Computed values

Compound; Space group; Theory; Result
V11Al; Immm; r²SCAN; "hull distance 16 meV/atom; atomization energy per atom 4.66 eV per atom; density of states at the Fermi energy 1.25 per eV per atom; band-structure Sommerfeld coefficient γ_band 35.3 mJ/(mol K²); calculated density 5.94 g/cm3"
Mo3C2; R-3c; r²SCAN; "hull distance 75 meV/atom; atomization energy per atom 6.49 eV per atom; density of states at the Fermi energy 0.75 per eV per atom; band-structure Sommerfeld coefficient γ_band 8.90 mJ/(mol K²); calculated density 8.86 g/cm3"
V2MoPt8; C2/m; r²SCAN; "hull distance 50 meV/atom; atomization energy per atom 5.93 eV per atom; density of states at the Fermi energy 0.71 per eV per atom; band-structure Sommerfeld coefficient γ_band 18.4 mJ/(mol K²); calculated density 17.8 g/cm3; DFT+SOC formation energy -0.423 eV per atom"
TaNbIrPt; Pmmm; r²SCAN; "hull distance 4 meV/atom; atomization energy per atom 7.47 eV per atom; density of states at the Fermi energy 0.64 per eV per atom; band-structure Sommerfeld coefficient γ_band 6.00 mJ/(mol K²); calculated density 17.21 g/cm3; DFT+SOC formation energy -0.676 eV per atom"